Compound; Symmetry; Theory; Remark; Most imaginary phonon frequency [cm^-1]; Maximum phonon frequency [cm^-1]
MnScWO6; P42nm, tetragonal; r2SCAN+U; has imaginary modes; -129; 855